{"formula": "foordite tin niobate", "case": "for T = 300 K", "xc": "r2SCAN", "median mean free path (MFP) of heat-conducting phonons [nm]": 8.9, "median vg of heat-carrying phonons [km s⁻¹]": 2.7, "median τph (heat carriers) [ps]": 3.9}
{"formula": "Co2TeO3", "sg": "C2/c", "case": "for T = 300 K", "xc": "r2SCAN+U", "median mean free path (MFP) of heat-conducting phonons [nm]": 44, "median vg of heat-carrying phonons [km s⁻¹]": 2.5, "median τph (heat carriers) [ps]": 14}
{"formula": "CuMgRhF6", "sg": "P42nm", "case": "for T = 300 K", "xc": "r2SCAN", "median mean free path (MFP) of heat-conducting phonons [nm]": 17, "median vg of heat-carrying phonons [km s⁻¹]": 2.4, "median τph (heat carriers) [ps]": 5.6}
{"formula": "AgCoPdO4", "sg": "Imma", "case": "for T = 300 K", "xc": "r2SCAN+U", "median mean free path (MFP) of heat-conducting phonons [nm]": 19, "median vg of heat-carrying phonons [km s⁻¹]": 2.5, "median τph (heat carriers) [ps]": 9.5}
{"formula": "γ-tritin tetranitride", "case": "for T = 300 K", "xc": "r2SCAN", "median mean free path (MFP) of heat-conducting phonons [nm]": 330, "median vg of heat-carrying phonons [km s⁻¹]": 3.6, "median τph (heat carriers) [ps]": 82}
{"formula": "GaAl3P4", "sg": "P-43m", "case": "for T = 600 K", "xc": "r2SCAN", "median mean free path (MFP) of heat-conducting phonons [nm]": 92, "median vg of heat-carrying phonons [km s⁻¹]": 3.7, "median τph (heat carriers) [ps]": 23}
{"formula": "K3BiO4", "sg": "P-1", "case": "for T = 300 K", "xc": "r2SCAN", "median mean free path (MFP) of heat-conducting phonons [nm]": 14, "median vg of heat-carrying phonons [km s⁻¹]": 2.0, "median τph (heat carriers) [ps]": 6.5}
{"formula": "CoMnCrO4", "sg": "P4122", "case": "at 300 K", "xc": "r2SCAN+U", "median mean free path (MFP) of heat-conducting phonons [nm]": 98, "median vg of heat-carrying phonons [km s⁻¹]": 4.0, "median τph (heat carriers) [ps]": 22}
{"formula": "Mg30ZnFeO32", "sg": "P4/mmm", "case": "for T = 600 K", "xc": "r2SCAN+U", "median mean free path (MFP) of heat-conducting phonons [nm]": 94, "median vg of heat-carrying phonons [km s⁻¹]": 5.9, "median τph (heat carriers) [ps]": 17}
{"formula": "B13C2", "sg": "R-3m", "case": "at 300 K", "xc": "r2SCAN", "median mean free path (MFP) of heat-conducting phonons [nm]": 210, "median vg of heat-carrying phonons [km s⁻¹]": 8.1, "median τph (heat carriers) [ps]": 25}
{"formula": "CuMgCr4Se8", "sg": "F-43m", "case": "for T = 300 K", "xc": "r2SCAN", "median mean free path (MFP) of heat-conducting phonons [nm]": 97, "median vg of heat-carrying phonons [km s⁻¹]": 2.1, "median τph (heat carriers) [ps]": 32}
{"formula": "La3BiO7", "sg": "Cmcm", "case": "for T = 300 K", "xc": "r2SCAN", "median mean free path (MFP) of heat-conducting phonons [nm]": 43, "median vg of heat-carrying phonons [km s⁻¹]": 2.8, "median τph (heat carriers) [ps]": 10}
{"formula": "trisodium niobate (Na3NbO4)", "sg": "C2/m", "case": "for T = 300 K", "xc": "r2SCAN", "median mean free path (MFP) of heat-conducting phonons [nm]": 17, "median vg of heat-carrying phonons [km s⁻¹]": 3.4, "median τph (heat carriers) [ps]": 3.8}
{"formula": "La2Br5", "sg": "P21/m", "case": "for T = 600 K", "xc": "r2SCAN+rVV10", "median mean free path (MFP) of heat-conducting phonons [nm]": 11, "median vg of heat-carrying phonons [km s⁻¹]": 1.6, "median τph (heat carriers) [ps]": 6.1}
{"formula": "Sr4CoTaO8", "sg": "Cmmm", "case": "for T = 600 K", "xc": "r2SCAN+U", "median mean free path (MFP) of heat-conducting phonons [nm]": 20, "median vg of heat-carrying phonons [km s⁻¹]": 3.2, "median τph (heat carriers) [ps]": 6.5}
{"formula": "Ba4CaF10", "sg": "I4/m", "case": "at 300 K", "xc": "r2SCAN", "median mean free path (MFP) of heat-conducting phonons [nm]": 25, "median vg of heat-carrying phonons [km s⁻¹]": 2.3, "median τph (heat carriers) [ps]": 9.5}